Calculated properties

AgCd2GaS4 [I-42m], Ga vacancy, in the growth that favours it most | r2SCAN with HSE06 band edges (remark: further charges may be stable) | defect formation energy ΔHD,q (q = +3, EF = EV) 1.26 eV | defect formation energy ΔHD,q (q = +2, EF = EV) 1.47 eV | defect formation energy ΔHD,q (q = +1, EF = EV) 1.87 eV | defect formation energy ΔHD,q (q = 0, EF = EV) 2.55 eV | defect formation energy ΔHD,q (q = -1, EF = EV) 3.60 eV | defect formation energy ΔHD,q (q = -2, EF = EV) 5.32 eV
Mg2C3 [C2/m], P on C's site, site 4i at 0.2 0 0.24, in the growth that favours it most | r2SCAN with HSE06 band edges (remark: further charges may be stable) | defect formation energy ΔHD,q (q = +1, EF = EV) 1.71 eV | defect formation energy ΔHD,q (q = 0, EF = EV) 3.09 eV | defect formation energy ΔHD,q (q = -1, EF = EV) 4.29 eV
V2Te2O9 [No. 14], Cl at the O position, site 4e, (x, y, z) = (0.19, 0.64, 0.95), μ limit with the lowest defect E_form | r2SCAN with HSE06 band edges | defect formation energy ΔHD,q (q = +1, EF = EV) -0.77 eV | defect formation energy ΔHD,q (q = 0, EF = EV) 1.38 eV
Sr3AlP3 [Cmce], interstitial P, in the growth that favours it most | r2SCAN+rVV10 with HSE06 band edges | defect formation energy ΔHD,q (q = +5, EF = EV) 1.53 eV | defect formation energy ΔHD,q (q = +4, EF = EV) 1.02 eV | defect formation energy ΔHD,q (q = +3, EF = EV) 0.59 eV | defect formation energy ΔHD,q (q = +2, EF = EV) 0.96 eV | defect formation energy ΔHD,q (q = +1, EF = EV) 1.42 eV | defect formation energy ΔHD,q (q = 0, EF = EV) 2.02 eV
Tb3Cu3Sb4 [No. 220], interstitial H, under the most favorable growth conditions for the defect | r2SCAN with HSE06 band edges | defect formation energy ΔHD,q (q = +1, EF = EV) 1.15 eV | defect formation energy ΔHD,q (q = 0, EF = EV) 1.72 eV | defect formation energy ΔHD,q (q = -1, EF = EV) 2.46 eV
SrTiSiO5 [No. 15], N at the O position, Wyckoff site 8f, x = 0.19, y = 0.43, z = 0.9, optimal growth conditions for forming this defect | r2SCAN with HSE06 band edges (remark: further charges may be stable) | defect formation energy ΔHD,q (q = +3, EF = EV) -3.02 eV | defect formation energy ΔHD,q (q = +2, EF = EV) -1.99 eV | defect formation energy ΔHD,q (q = +1, EF = EV) 0.24 eV | defect formation energy ΔHD,q (q = 0, EF = EV) 2.48 eV | defect formation energy ΔHD,q (q = -1, EF = EV) 4.59 eV
C-type Lu2Si2O7, Cl at the O position, Wyckoff position 8j (0.24, 0.15, 0.22), chemical potential limit giving the lowest defect formation energy | r2SCAN with HSE06 band edges | defect formation energy ΔHD,q (q = +1, EF = EV) -1.68 eV | defect formation energy ΔHD,q (q = 0, EF = EV) 3.55 eV | defect formation energy ΔHD,q (q = -1, EF = EV) 8.13 eV
PtO2N2 [No. 166], C at the O position, chemical potential limit: equilibrium with host decomposition phases | r2SCAN+rVV10 with HSE06 band edges (remark: further charges may be stable) | defect formation energy ΔHD,q (q = 0, EF = EV) 4.80 eV | defect formation energy ΔHD,q (q = -1, EF = EV) 7.13 eV | defect formation energy ΔHD,q (q = -2, EF = EV) 11.00 eV